Computed values

C40 niobium disilicide, (0001) face by r2SCAN => surface energy 2.39 J/m2
SrMgAg2Zn2 (P-3m1) by r2SCAN (remark: metallic, and in good metals electrons carry most of the heat) => electronic thermal conductivity by Wiedemann Franz at 300 K 70 W/(m K), bulk over shear modulus 2.28, longitudinal sound speed 3.81 km/s, transverse sound speed 2.00 km/s, mean sound speed 2.24 km/s, Debye temperature 239 K, minimum lattice thermal conductivity 0.56 W/(m K)
monoclinic Y₄MgSe₇ (Cm) by r2SCAN => electron effective mass 0.57 m_e
orthorhombic Ta₃LiO₈ (Cmmm) by HSE06 => theoretical least direct gap 4.36 eV, theoretical band gap with spin-orbit coupling 4.24 eV, density 8.21 g/cm³, energy above competing phases 32 meV/atom
Ca5YPt6 (Cmmm) by r2SCAN => states at the Fermi level 0.18 per eV per atom
Pb3Hg3SeTe2S3 (Cm) by PBEsol => formation energy -0.19 eV/atom
tetragonal Au₂HgF₈ (P4/mcc) by r2SCAN => rms displacement at 298 K (Hg, c) 0.102 Å, rms displacement at 298 K (Hg, perpendicular to c) 0.115 Å, rms displacement at 298 K (Au, c) 0.118 Å, rms displacement at 298 K (Au, perpendicular to c) 0.109 Å, rms displacement at 298 K (F, c) 0.158 Å, rms displacement at 298 K (F, perpendicular to c) 0.150 Å
hexagonal Zn₂Au₆Ca (P6/mmm) by r2SCAN => absorption of a small sphere in water (400 to 700 nm) 25 μm²/μm³, absorption of a small sphere in water (700 to 1350 nm) 5.1 μm²/μm³
monoclinic MnTlH₂Cl₈ (C2/m) by r2SCAN+U+rVV10 => nearest neighbours (H–Cl) 1.36 Å, nearest neighbours (Mn–Cl) 2.27 Å, nearest neighbours (Tl–Cl) 2.55 Å
orthorhombic PdNiMg₂As₂ (Ibam) by r2SCAN => permittivity at 633 nm (ε1) 4.4, permittivity at 633 nm (ε2) 4.0
Ca3Ti2O7 (Cmc21) by r2SCAN (remark: signs depend on the cell's orientation) => electrons' part of the Pockels coefficient (r33) 0.79 pm/V, electrons' part of the Pockels coefficient (r23) 0.39 pm/V, electrons' part of the Pockels coefficient (r42) 0.39 pm/V, electrons' part of the Pockels coefficient (r13) 0.31 pm/V, electrons' part of the Pockels coefficient (r51) 0.30 pm/V
AlRuO4 (P21/c), at 600 K by r2SCAN => median free path (heat carriers) 25 nm, median speed (heat carriers) 4.4 km/s, median lifetime (heat carriers) 5.2 ps